Computed values

PuPbAgO5 (space group C2/c, No. 15) by DFT-r2SCAN → formation energy -1.7 eV per atom
Rh3Fe3Si2 (space group R3m, No. 160) by DFT-r2SCAN → formation energy -0.5 eV per atom
InK2CsBr6 (space group R3, No. 146) by r²SCAN+rVV10 → formation energy -1.6 eV per atom
Ni3Sn-type La3Al (space group P63/mmc) by MS0 → formation energy -0.2 eV per atom